{"formula": "W₂CuAl₅", "sg": "P4/mmm", "xc": "r²SCAN", "optical dielectric constant (real part, 633 nm)": 20, "ε″(633 nm)": 19}
{"formula": "Y2PtAu", "sg": "Amm2", "xc": "r²SCAN", "optical dielectric constant (real part, 633 nm)": -5.8, "ε″(633 nm)": 10}
{"formula": "La₄SnSbSe₂", "sg": "P2/m", "xc": "r²SCAN+rVV10", "optical dielectric constant (real part, 633 nm)": 6.4, "ε″(633 nm)": 7.9}
{"formula": "La₂Pt₃ZnSi₄", "sg": "P4̄m2", "xc": "r²SCAN", "optical dielectric constant (real part, 633 nm)": 3.5, "ε″(633 nm)": 12}
{"formula": "Sr₂Ca₆RhAg", "sg": "Fm3̄m", "xc": "r²SCAN", "optical dielectric constant (real part, 633 nm)": -6.0, "ε″(633 nm)": 7.5}
{"formula": "CoCu₂Al₈", "sg": "C2/m", "xc": "r²SCAN", "optical dielectric constant (real part, 633 nm)": -8.4, "ε″(633 nm)": 31}
{"formula": "Ta3Mn2", "sg": "P4/mmm", "xc": "r²SCAN", "optical dielectric constant (real part, 633 nm)": 11, "ε″(633 nm)": 31}
{"formula": "Pt2GaSe3", "sg": "P-3m1", "xc": "r²SCAN+rVV10", "optical dielectric constant (real part, 633 nm)": 4.2, "ε″(633 nm)": 21}
{"formula": "TlMo6Se8", "sg": "R-3", "xc": "r²SCAN", "optical dielectric constant (real part, 633 nm)": 16, "ε″(633 nm)": 5.5}
{"formula": "SrCaAgIn", "sg": "F-43m", "xc": "r²SCAN", "optical dielectric constant (real part, 633 nm)": -0.10, "ε″(633 nm)": 7.0}
{"formula": "PdGeBi", "sg": "C2/m", "xc": "r²SCAN", "optical dielectric constant (real part, 633 nm)": -6.8, "ε″(633 nm)": 29}
{"formula": "Mg₂Au₅Ge", "sg": "Cmmm", "xc": "r²SCAN", "optical dielectric constant (real part, 633 nm)": -21, "ε″(633 nm)": 16}